compound, space group, case, method, result
monoclinic Sr2BiScO6, No. 14, "neutral O monovacancy (V_O), O-rich", DFT-r2SCAN, formation energy 2.75 eV
cubic Ta3Te, No. 223, -, PET-MAD-S 1.6 (machine-learned potential), VRH Poisson's ratio 0.284; polycrystalline longitudinal sound velocity 4.404 km/s; transverse elastic wave velocity in the polycrystal 2.419 km/s; Debye characteristic temperature from elastic data 305.4 K
triclinic InV2O6, No. 2, -, r²SCAN+U, logarithmic derivative of the magnetic moment with respect to volume 0.44; modulus of hydrostatic compression 137 GPa
monoclinic titanium, No. 12, -, optB88-vdW, density of states within about 0.4 eV of the Fermi energy 1.473 states/eV per atom
VFeRhGa, F-43m, -, DFT-r2SCAN, E_f -0.39 eV atom⁻¹
PaBrCl4, Pnnm, -, r²SCAN+rVV10, V/N 35.9 Å^3/atom
hexagonal MgPtZn, No. 187, -, DFT-r2SCAN, total DOS at the Fermi energy calculated with SOC 0.27 per eV per atom; cohesion energy calculated with SO coupling 3.38 eV atom⁻¹
perovskite sodium magnesium fluoride, No. 62, -, DFT-r2SCAN, 44 component of the elastic stiffness tensor in Voigt notation 41.9 GPa; 55 component of the elastic stiffness tensor in Voigt notation 50.4 GPa; 66 component of the elastic stiffness tensor in Voigt notation 48.4 GPa
monoclinic BSF, No. 11, -, r²SCAN+rVV10, electron effective mass for density of states calculations 1.7 m_e; N_C (300 K) 5.5e+19 cm⁻³; E_CB2 − E_CB1 2.13 eV; effective mass of holes 0.56 m_e; density of states effective mass of holes 2.6 m_e; effective DOS N_v (T = 300 K) 1.1e+20 cm⁻³
K7CaY2B15O30, R32, -, r²SCAN shifted to the HSE06 gap, refractive index in the long-wavelength limit 1.53; electronic contribution to the dielectric constant 2.35; index of refraction n for 589 nm light 1.54; zero-frequency electronic birefringence Δn(0) 0.004; optical birefringence at 589 nm 0.004; Abbe number 70
Pd2ZrGa, Fm-3m, -, DFT-r2SCAN, n(Ga 4p) per atom summed over filled states 2.5; Ga 4p-band center vs. E_F (occupied states) -3.13 eV
tetragonal CaTi2Sb2O, No. 123, -, DFT-r2SCAN, magnitude of e²qQ/h at the Ti site 45.8 MHz; frequency of the uppermost Ti NQR line 9.78 MHz; V_zz at the Sb nucleus -1.29 ×10²¹ V/m²; η_Q(Sb) 0.00; magnitude of e²qQ/h at the Sb site 17.0 MHz; frequency of the uppermost Sb NQR line 5.09 MHz